compound  symmetry  functional  cell volume [Å³]  number of formula units Z
Al$_{4}$Se$_{3}$S  No. 8  PET-OMAD-S+D3(BJ) (machine-learned potential)  360.9  2